compound, symmetry, method, pressure shift rate of the highest-frequency vibrational mode [cm-1/GPa], Grüneisen parameter γi of the highest-wavenumber mode, lowest mode Grüneisen constant from 50 cm-1 upwards, elastic bulk modulus [GPa]
CoNb2O6, Pbcn, r²SCAN+U, 3.3, 0.61, -1.44, 161
Al2Te5, "C2/m, #12", r²SCAN+rVV10, 2.1, 0.10, -0.2, 18
In2SiF6, "Fmmm, #69", r²SCAN+rVV10, -5.3, -0.13, -0.4, 18